HfCrB2 [Amm2]
functional: DFT-r2SCAN
unit cell volume: 83.92 Å³
number of formula units Z: 2
volume per atom: 10.49 Å³